DFT results

| formula | symmetry | functional | result |
|---|---|---|---|
| C10H16ClCuN4S2 | C2/c | DFT-HSE06 | theoretical band gap 4.27 eV |
| Cs3Cd2Br2Cl5 | I4/mmm | DFT-HSE06 | theoretical least direct gap 3.88 eV; theoretical band gap with spin-orbit coupling 3.55 eV |